PBE+U run on Cr3MoO8 (Immm) finished: volume of the conventional unit cell (Z = 2) = 250.8 Å³
PBEsol run on ZnHfBi (P4/nmm) finished: volume of the conventional unit cell (Z = 2) = 130.1 Å³, volume per atom = 21.69 Å³
r2SCAN run on WRe2Ni2Os (P21/m) finished: volume of the conventional unit cell = 160.6 Å³, number of atoms in the cell = 12
HSE06 run on NaLiBi2O6 (R3) finished: volume of the conventional unit cell (hexagonal axes, 30 atoms) = 420.0 Å³
PBEsol run on CsK2Sb (Fm-3m) finished: volume of the conventional unit cell (16 atoms) = 625.9 Å³, volume per atom = 39.12 Å³
SevenNet-0 (machine-learned potential) run on CePdGa6 (P4/mmm, tetragonal) finished: volume of the conventional unit cell = 153.2 Å³, number of formula units Z = 1
r2SCAN run on InGa3P4 (Pm, monoclinic) finished: volume of the conventional unit cell = 172.5 Å³, number of formula units Z = 1
r2SCAN run on rock-salt TiN (Fm-3m) finished: volume of the conventional unit cell = 75.81 Å³, number of atoms in the cell = 8